DFT results

Compound & Symmetry & Case & Theory & Lowest optical phonon at the zone centre (negative if imaginary) [cm⁻¹] \\
\hline
InGaAlSb$_{3}$ & Imm2 & +2% biaxial strain parallel to (100), zero out-of-plane strain & PET-OMat-S (machine-learned potential) & 45.18 \\
NaGaS2 & I4/mcm & - & DFT (r2SCAN) & 70.30 \\
ordered HgS$_{0.5}$Se$_{0.5}$ & P3m1 & using the Cd$_{2}$SSe cell parameters & DFT (PBE) & 19.01 \\
B2 CoAl & - & uniaxial strain ε = +0.75% along [110] & DFT (r2SCAN) & 339.4 \\